First-principles data

We ran r²SCAN+D3(BJ) on a sheet of CaBi2S4 (space group R-3m) (2 layers) and found that its cleavage energy is 0.30 J/m2.

When a 2D sheet of Ti₂Sn₃S₆Se₄ (space group No. 12) (1 monolayer) is calculated with vdW-DF-cx, the cleavage energy is 0.32 J/m2.

When a sheet of AsSBr (space group P21/m) (3 layers) is calculated with rVV10, the cleavage energy is 0.32 J/m2.

When a 2D sheet of V₂Sn₂S₅Se₃ (space group No. 8) (1 monolayer) is calculated with rVV10, the cleavage energy is 0.39 J/m2.